First-principles data

compound & symmetry & theory & volume after relaxation with a machine-learning interatomic potential instead of DFT [Å^3/atom] & E_f (MLIP energy and geometry, not DFT-relaxed) [eV per atom] & energy relative to competing phases from a machine-learning potential, on a geometry optimized with the potential but not with DFT [meV atom⁻¹] \\
\hline
Na2Ge17 & Fd-3m & a learned potential, on a structure that the potential relaxed and DFT didn't & 23.90 & 0.030 & 63 \\
TmBiS & Pnma & a learned potential, on a structure that the potential relaxed and DFT didn't & 25.87 & -1.409 & 126 \\
Be3Nb2S6 & Pm & a learned potential, on a structure that the potential relaxed and DFT didn't & 15.92 & -1.182 & 125 \\
Ca4MnBN6 & I-42m & a learned potential, on a structure that the potential relaxed and DFT didn't & 16.26 & -0.444 & 497 \\
LaNi4Sb2 & P42/mnm & a learned potential, on a structure that the potential relaxed and DFT didn't & 16.98 & -0.483 & 88 \\
Ta2BP & P63/mmc & a learned potential, on a structure that the potential relaxed and DFT didn't & 13.83 & -0.912 & 41 \\
Li2RuSi & F-43m & a learned potential, on a structure that the potential relaxed and DFT didn't & 12.00 & -0.274 & 84 \\
Li3P7 & P212121 & a learned potential, on a structure that the potential relaxed and DFT didn't & 18.98 & -0.413 & 7 \\
Li2PdP & F-43m & a learned potential, on a structure that the potential relaxed and DFT didn't & 12.42 & -0.666 & 66 \\
TlLaC4N4 & P4/nbm & a learned potential, on a structure that the potential relaxed and DFT didn't & 17.85 & 0.012 & 462 \\
Li9Cd5Sn2As6 & P-4m2 & a learned potential, on a structure that the potential relaxed and DFT didn't & 20.10 & -0.517 & 52 \\
KBiO3 & Cmcm & a learned potential, on a structure that the potential relaxed and DFT didn't & 20.35 & -0.687 & 575 \\
PdBe4Zn & F-43m & a learned potential, on a structure that the potential relaxed and DFT didn't & 9.65 & -0.322 & -3 \\
NbP5O15 & C2 & a learned potential, on a structure that the potential relaxed and DFT didn't & 13.72 & -2.369 & 49 \\